Simulation summary

ordered Ge0.625Si0.375 (#160) (-1.2% [11-20] uniaxial strain) was studied in DFT (PBEsol), where its lowest ω_opt(Γ) (< 0 if imaginary) equals 56.35 cm-1.